Computed values

| Formula | Symmetry | Method | Result |
|---|---|---|---|
| BaPtIrSi2 | I-4m2 | SCAN+rVV10 | cell volume 204.7 Å³; number of formula units Z 2 |
| ZnHgCdSe₃ | P3m1 | MACE-MPA-0 (machine-learned potential) | cell volume 169.4 Å³; number of atoms in the cell 6; volume per atom 28.23 Å³ |
| Al₃TiC₃ | P6₃/mmc | r²SCAN | cell volume (14 atoms) 152.8 Å³ |
| Ga2AsSb | I-42d | HSE06 | cell volume 411.4 Å³; number of formula units Z 4 |
| LaYTe3 | Cmcm | HSE06 | cell volume 675.4 Å³; number of formula units Z 4 |
| Sn₁₅GeO₃₂ | Fmmm | r2SCANh | cell volume 2260 Å³; number of formula units Z 4 |
| SnCdS₂ | P4mm | rev-vdW-DF2 | cell volume 97.00 Å³; number of atoms in the cell 4 |
| TiB₃O₆ | C2/m | r²SCAN | cell volume 493.2 Å³; number of atoms in the cell 40 |
| GaCoBe₂Lu₂O₈ | P2₁/c | r²SCAN | cell volume 288.7 Å³; number of atoms in the cell 28; volume per atom 10.31 Å³ |
| In₂AgCu₂Pd₃ | R3m | PBEsol | cell volume (hexagonal axes, 24 atoms) 367.9 Å³ |
| Zn₂La₂Cl | R3̄m | r²SCAN | cell volume (hexagonal axes, Z = 3) 368.2 Å³; volume per atom 24.55 Å³ |
| Ni₃Pd₃GeSi₂ | Pm | PBEsol | cell volume (Z = 1) 114.6 Å³ |
| CaBa₃TeSe₃ | Amm2 | r²SCAN | cell volume 572.3 Å³; number of formula units Z 2 |
| Ge₃C | P4̄m2 | PBEsol | cell volume (Z = 1) 67.34 Å³ |
| InCuCa₂GeAs | P2₁/m | r²SCAN | cell volume (Z = 2) 260.9 Å³ |
| B1 RbF | - | PBEsol+D3 | cell volume 172.1 Å³; number of formula units Z 4; volume per atom 21.51 Å³ |
| CsSeO₂F | Pnma | r²SCAN | cell volume 814.4 Å³; number of atoms in the cell 40 |
| AgRbCs₂F₆ | Fm3̄m | LDA | cell volume (40 atoms) 755.3 Å³ |
| Ga₄TeSeS₂ | P3m1 | LDA | cell volume 185.1 Å³; number of formula units Z 1; volume per atom 23.13 Å³ |
| In₂NP | P4̄m2 | r2SCAN+rVV10 | cell volume 80.26 Å³; number of atoms in the cell 4 |
| wurtzite ZnO | - | PBE | cell volume (Z = 2) 49.28 Å³; volume per atom 12.32 Å³ |
| AgRb₂Br₇ | I4/mmm | LAK | cell volume 735.2 Å³; number of atoms in the cell 20 |
| PdCoSbAs | Pmm2 | SevenNet-l3i5 (machine-learned potential) | cell volume (8 atoms) 138.7 Å³ |
| Zn₃HgS₂Se₂ | Pm | HISS | cell volume 180.0 Å³; number of formula units Z 1; volume per atom 22.50 Å³ |